* Mg₂AgGaTe₃Se [Cm], Cm ordered phase, 50% dissimilar pairs: HSE06 hybrid DFT total energy with respect to the Cm configuration with 67% unlike-atom pairs 19.50 meV per atom